rhombohedral Y2TeS in R3m was studied in r2SCAN+rVV10, where its −Re(ε)/Im(ε) at a wavelength of 633 nm equals 0.08, its opaque-surface solar absorptance α_sol equals 53 %, its VLT (10 nm film) equals 48 %, its width of the hyperbolic region equals 0.00 eV and its avg. Im ε_inter for λ from 800 to 2500 nm equals 31.
Within r2SCAN, Ca3N4 in C2/m is found to have a −Re(ε)/Im(ε) at a wavelength of 633 nm of 1.2, an opaque-surface solar absorptance α_sol of 57 %, a width of the hyperbolic region of 1.05 eV and an avg. Im ε_inter for λ from 800 to 2500 nm of 20.